{"formula": "cubic Li4Pt7As6 (211) surface", "sg": "Im-3m, cubic", "xc": "r²SCAN", "remark": "on (211), next to Pt", "energy barrier for dissociating gaseous CH4 on the surface (r²SCAN) [eV]": 1.32, "activation barrier E_a for CH4(ads) dissociation calculated with the r2SCAN functional [eV]": 1.54, "r2SCAN transition-state energy for CH4 dissociation [eV]": 1.32, "final-state energy for CH4 dissociation onto adjacent sites (r2SCAN) [eV]": 0.67}